{"formula": "monoclinic Li2IrO4", "sg": "P2/c, #13", "xc": "r2SCAN", "net magnetic moment [μB per formula unit]": 2.80}
{"formula": "trigonal CsKH2", "sg": "P-3m1, #164", "xc": "r2SCAN+rVV10", "total spin moment [μB/formula unit]": 0.00}
{"formula": "K3As", "sg": "P63/mmc", "xc": "r2SCAN+rVV10", "net magnetic moment per formula unit [μB]": 0.00}
{"formula": "tetragonal MnCo3", "sg": "P4/mmm, #123", "xc": "r2SCAN", "net moment [μB per formula unit]": 0.00}